Computed values

orthorhombic yttrium oxide fluoride (YOF) (Pnma) by r²SCAN → vibrational free energy (50 K) 55 meV/atom, vibrational free energy (100 K) 54 meV/atom, vibrational free energy (200 K) 44 meV/atom, vibrational free energy (298 K) 26 meV/atom, vibrational free energy (600 K) -68 meV/atom, vibrational free energy (1000 K) -250 meV/atom
monoclinic CsFO7P2Si (P2_1) by r²SCAN → vibrational free energy (50 K) 95 meV/atom, vibrational free energy (100 K) 93 meV/atom, vibrational free energy (200 K) 85 meV/atom, vibrational free energy (298 K) 70 meV/atom, vibrational free energy (600 K) -4 meV/atom, vibrational free energy (1000 K) -154 meV/atom